First-principles data

crystal  space group  system  theory  linear specific heat coefficient γ_el (r2SCAN, incl. any SOC correction) [mJ/(mol K²)]  experiment
AlB2-type VB2  P6/mmm  spin-orbit: if heavy  r2SCAN with the coupling to phonons  3.79  Sommerfeld coefficient = 4.83 mJ/(mol K²)